Computed values

Calculations on MoSb2S (space group P21/m) with DFT-r2SCAN yield a total magnetic moment per formula unit of 0.00 μB. With PBEsol+SOC, we obtain for CuNb2O6 (space group P-1) (remark: not the ground state) a total magnetic moment per formula unit of 1.00 μB. Calculations on Gd3In5O12 (space group Ia-3d) with mTASK yield a total magnetic moment per formula unit of 21.0 μB. Calculations on Pb7Br2Cl12 (space group P-6) with r2SCAN+rVV10 yield a total magnetic moment per formula unit of 0.00 μB. Calculations on NaFeF4 (sodium tetrafluoroferrate(III)) (space group P-1) with DFT-PBE yield a total magnetic moment per formula unit of 1.66 μB. Calculations on MnZnGa4O8 (space group F-43m) with WC (remark: another spin order may be lower) yield a total magnetic moment per formula unit of 5.00 μB. With r2SCAN+U+rVV10, we obtain for Li3Tl3VCl8 (space group R-3m) a total magnetic moment per formula unit of 3.0 μB. With DFT (LDA), we obtain for CdCuGa4O8 (space group F-43m) (remark: another spin order may be lower) a total magnetic moment per formula unit of 1.00 μB. Calculations on MgMnGe (space group Pnma) with DFT-r2SCAN yield a total magnetic moment per formula unit of 0.00 μB. Calculations on CoPd4B (space group C2/m) with DFT-r2SCAN yield a total magnetic moment per formula unit of 0.00 μB. With r2SCAN+U, we obtain for CaLaFe2O6 (space group R-3) (remark: the magnetic order is undecided) a total magnetic moment per formula unit of 4.0 μB. Calculations on Sc15Mo8ReO48 (space group Fmm2) with HSEsol (remark: the magnetic order is undecided) yield a total magnetic moment per formula unit of 4.00 μB.